Calculated properties

| formula | space group | system | method | remark | result |
|---|---|---|---|---|---|
| Cu2Ag2AuZn2 | C2/m | - | DFT-r2SCAN | - | average Bader volume of Cu 12.6 Å3; average Bader volume of Ag 16.4 Å3; average Bader volume of Au 20.2 Å3; average Bader volume of Zn 12.3 Å3 |
| Ni<sub>2</sub>Si(101)/rhombohedral MoS<sub>2</sub>(0001) interface | - | - | r²SCAN+rVV10 | - | shortest interatomic distance across the interface 2.13 Å; dipole-induced potential shift at the interface 0.0571 eV |
| Ag1 La3 Pt1 | C2/m | - | DFT-r2SCAN | - | average volume per atom 30 Å3/atom |
| LaMgZn2Ge2 | P-3m1 | - | DFT-r2SCAN | - | number of electrons in occupied 4s states per Ge atom 1.6; occupied Ge 4s band centre relative to E<sub>F</sub> -8.92 eV; number of electrons in occupied 4p states per Ge atom 3.7; occupied Ge 4p band centre relative to E<sub>F</sub> -3.08 eV |
| Bi1 Sc2 Se1 | R-3m | - | DFT-PBEsol | - | bulk modulus B 76 GPa |
| C1 Fe3 N5 Ti3 | P3m1 | in the Ti<sub>3</sub>Al<sub>3</sub>CN<sub>5</sub> lattice | DFT-PBEsol | - | density of states within about 0.4 eV of the Fermi energy 0.642 states/eV per atom; spin polarisation in the vicinity of the Fermi level -38.86 %; highest spin magnetic moment among all atomic sites 1.151 Bohr magnetons |
| Rh2Al5 | P63/mmc | Al and Rh on each other's sites, charge: 0 | DFT-r2SCAN | - | energy required to interchange two atoms on nearby lattice sites 1.67 eV |
| Co3Pd | P63/mmc | - | DFT-r2SCAN | - | bulk modulus B 204 GPa |
| Bi2 Ca1 O6 | P4<sub>2</sub>/mnm | - | DFT-HSE06 | - | high-frequency dielectric constant ε<sub>∞</sub> 5.24; refractive index 2.29; birefringence 0.079; sub-bandgap reflectance 0.154; α<sub>el</sub> 17.8 Å³ per formula unit |
| B1 Ba1 La1 S4 | P2<sub>1</sub>/m | - | DFT-r2SCAN | - | √⟨u²⟩ per Cartesian component for Ba at 0 K 0.042 Å; √⟨u²⟩ per Cartesian component for La at 0 K 0.039 Å; √⟨u²⟩ per Cartesian component for B at 0 K 0.061 Å; √⟨u²⟩ per Cartesian component for S at 0 K 0.054 Å |
| Al1 Bi1 Se2 | C2/c | - | r²SCAN+rVV10 | - | 450 nm reflectance 38 %; 550 nm reflectance 41 %; 633 nm reflectance 33 %; 650 nm reflectance 33 % |
| Cu2 Mg1 S4 Sn1 | I-42m | temperature: 300 K | DFT-r2SCAN | - | third-order force as a percentage of the second-order force for classical thermal displacements 22; % of heat-carrying phonon scattering from 4ph processes 17; percentage contribution of tunneling to thermal conductivity 2 |
| Cu1 Li1 O1 | I4/mmm | magnesium on the copper site (Mg<sub>Cu</sub>), defect formation energy minimized over growth conditions | r²SCAN with HSE06 band edges | - | midgap formation energy 2.82 eV |
| Gd2 O7 V2 | Fd-3m | - | r²SCAN+U | - | Curie-Weiss temperature θ<sub>CW</sub> -16 K |
| KLaRu2O6 | P4/mmm | - | DFT-PBEsol | - | average volume per atom 12 Å3/atom |
| In4GeS3 | I4/mmm | - | r²SCAN + spin-orbit coupling | The undoped crystal's own electrons and holes change the coefficient by 10 μV/K or more up to 10²¹ per cm³ at 300 K, up to 10²¹ at 600 K and up to 10²¹ at 900 K, and the second set's often at heavier doping and lower temperature too. Those values, of which some even have their sign reversed, hang on the overlap, and on giving electrons and holes the same relaxation time. r2SCAN can close a real gap. HSE06 gives these bands no gap | Seebeck tensor component S<sub>aa</sub> at room temperature without doping -1 μV/K; Seebeck tensor component S<sub>aa</sub> at 600 K without doping -2 μV/K; Seebeck tensor component S<sub>aa</sub> at 900 K without doping -4 μV/K; c-axis Seebeck coefficient α<sub>c</sub> (undoped, T = 300 K) -7 μV/K; c-axis Seebeck coefficient α<sub>c</sub> (undoped, T = 600 K) -15 μV/K; c-axis Seebeck coefficient α<sub>c</sub> (undoped, T = 900 K) -22 μV/K |